Computed values

delta-HfN; LDA; density of electronic states g(E) within roughly 0.4 eV on either side of the Fermi level: 0.295 states/eV per atom
AlRu (R-3m, no. 166); WC; density of electronic states g(E) within roughly 0.4 eV on either side of the Fermi level: 0.723 states/eV per atom